Simulation summary

At the r²SCAN level, a (001) film of FeNi$_{2}$ (about 9 Å thick, with Pt for the outermost Fe) shows a work function Φ of 5.07 eV.
At the r²SCAN level, the (101) surface of NbVAsP [P21/m] shows a work function Φ of 4.38 eV.
At the r²SCAN level, the (001) Y$_{2}$Zn$_{3}$Ge surface [Fmmm] (2 Y termination above ZnGe) shows a work function Φ of 2.67 eV.
At the r²SCAN level, the (130) Sc$_{4}$AgAlSi$_{4}$ surface [P4/m] shows a work function Φ of 3.90 eV.
According to r²SCAN, the (111) surface of EuPdH3 [Pm-3m] (ending in half a plane of Pd over EuH3) has a work function Φ of 2.61 eV.
At the GGA-PBEsol level, the (101) ErAu$_{4}$ surface [I4/m] (3.5 Å film) shows a work function Φ of 5.01 eV.
At the r²SCAN level, the (100) L21 Co$_{2}$NbAl surface (2 Co termination above NbAl) shows a work function Φ of 4.25 eV.
According to r²SCAN, the (010) NiSbTe surface [Pmn2$_{1}$] (Sb termination above Sb) has a work function Φ of 4.41 eV.
At the r²SCAN level, the (010) Mg$_{2}$AgB$_{3}$ surface [Cmcm] shows a work function Φ of 3.86 eV.
At the r²SCAN level, the (010) PrFeGe$_{2}$ surface [P-1] shows a work function Φ of 3.25 eV.
According to HSE, the (100) surface of Au4Cu5Zn [C2/m] (13.4 Å film) has a work function Φ of 4.61 eV.
According to r²SCAN, the (011) Ta$_{3}$Ru$_{4}$Cu surface [Pmmm] has a work function Φ of 4.00 eV.
At the r²SCAN level, the (112) surface of Zr2CoGa8 [P4/mmm] (no spin) shows a work function Φ of 4.25 eV.
At the r2SCAN+SOC level, the (111) AuAg$_{3}$In$_{8}$ surface [Pm-3m] (11.4 Å film) (remark: doubtful) shows a work function Φ of 4.13 eV.
According to r²SCAN, a (11-20)-oriented surface of keithconnite (Pd$_{20}$Te$_{7}$) has a work function Φ of 4.63 eV.
According to HISS, a (101) film of Pt$_{4}$Ag (about 10 Å thick ({531} on the underlying cubic axes)) has a work function Φ of 5.09 eV.